orthorhombic F₂₂Sr₅Zr₃ (space group P2₁2₁2, no. 18) by DFT-r2SCAN => Fröhlich polaron coupling constant for holes 22.4, mean energy of the longitudinal polar phonons 47 meV
CaY4Si3O13 (space group P63) by DFT-r2SCAN => Fröhlich polaron coupling constant for holes 9.88, mean energy of the longitudinal polar phonons 53 meV
tetragonal Ba₂O₅Ru (space group I4mm, no. 107) by DFT-r2SCAN => Fröhlich polaron coupling constant for holes 5.36, h⁺ polaron binding energy 179 meV, polaron-renormalised hole mass 15 m_0, mean energy of the longitudinal polar phonons 31 meV
tetragonal Au₂CaS₂ (space group I4₁/amd, no. 141) by DFT-r2SCAN => Fröhlich polaron coupling constant for holes 1.49, h⁺ polaron binding energy 33 meV, polaron-renormalised hole mass 0.78 m_0, mean energy of the longitudinal polar phonons 22 meV
hexagonal GaS (space group P6̄m2, no. 187) by r2SCAN+rVV10 and r2SCAN => Fröhlich polaron coupling constant for holes 0.751, h⁺ polaron binding energy 33 meV, polaron-renormalised hole mass 0.63 m_0, mean energy of the longitudinal polar phonons 43 meV
BaSr2CaSe4 (space group P2/m) by r2SCAN+rVV10 and r2SCAN => Fröhlich polaron coupling constant for holes 2.30, h⁺ polaron binding energy 59 meV, polaron-renormalised hole mass 1.0 m_0, mean energy of the longitudinal polar phonons 25 meV
monoclinic C₈H₆O₅Zn (space group C2/c, no. 15) by r2SCAN+rVV10 and r2SCAN => Fröhlich polaron coupling constant for holes 4.79, h⁺ polaron binding energy 206 meV, mean energy of the longitudinal polar phonons 39 meV
AgMgGaTe3 (space group Cm) by r2SCAN+rVV10 and r2SCAN => Fröhlich polaron coupling constant for holes 0.609, h⁺ polaron binding energy 17 meV, polaron-renormalised hole mass 0.71 m_0, mean energy of the longitudinal polar phonons 27 meV
triclinic Ge₅Si₁₁ (space group P1, no. 1) by DFT-r2SCAN => Fröhlich polaron coupling constant for holes 0.002, h⁺ polaron binding energy 0.032 meV, mean energy of the longitudinal polar phonons 18 meV
tetragonal AlCuGeSe₄ (space group I4̄, no. 82) by DFT-r2SCAN => Fröhlich polaron coupling constant for holes 0.460, h⁺ polaron binding energy 15 meV, mean energy of the longitudinal polar phonons 33 meV
HfSiO4 (space group I41/amd) by DFT-r2SCAN => Fröhlich polaron coupling constant for holes 4.22, h⁺ polaron binding energy 346 meV, mean energy of the longitudinal polar phonons 77 meV
Bi2ZrO5 (space group Pnma) by DFT-r2SCAN => Fröhlich polaron coupling constant for holes 2.06, h⁺ polaron binding energy 110 meV, polaron-renormalised hole mass 1.0 m_0, mean energy of the longitudinal polar phonons 52 meV